Calculations on Sr4Pd4O11 in Pm with r2SCAN yield a volume of 13 Å³/atom.

Calculations on L21 YAu2In with r2SCAN yield a permittivity at 633 nm (ε1) of -18 and a permittivity at 633 nm (ε2) of 11.

Calculations on BaMoO3 in P4/mmm with r2SCAN+U yield a largest spin moment within a sphere of 1.05 μB.

With HSE06, we obtain for C on B's site next to C on N's site in h-BN in P63/mmc (remark: shallow levels aren't counted) a highest stable charge of 1 e and a lowest stable charge of -1 e.

With HSE06, we obtain for a Si atom occupying a Mg lattice site in NiAs-type MgTe in P6_3/mmc (with 6.25% silicon) a calculated widest gap near the Fermi level of 1.335 eV and a calculated gap between filled and empty levels of 1.335 eV. In experiments on undoped MgTe (phase not stated), the band gap is 3.49 eV.

Calculations on Ba2ZnF6 in P-3m1 (+1.5% uniaxial strain along [0001], other dimensions held) with N12 yield a calculated smallest direct gap of 6.425 eV.

Calculations on the (11-1) facet of C12H12CdI2N6 in P-1 (terminated by 2 H, with 2 H and C2I beneath, from the bulk band edges) with HSE06 yield a surface ionization energy of 6.2 eV.

Calculations on BiSbS2F2 in Pmn2_1 with SevenNet-l3i5+D3(BJ) (machine-learned potential) yield a lowest optical phonon at the zone centre (negative if imaginary) of -131.5 cm⁻¹.